Simulation summary

gamma-O7Si2Y2 (#14); r2SCAN; unit-cell volume (22 atoms) 283.8 Å³; volume per atom 12.90 Å³